Computed values

Within PBE+U, Cr2 O10 S3 [#11] is found to have a net magnetic moment of 0.00 μB/formula unit.
Within BEEF-vdW, Ce1 Co1 Ge1 [#129] is found to have a total spin moment of 1.28 μB per formula unit.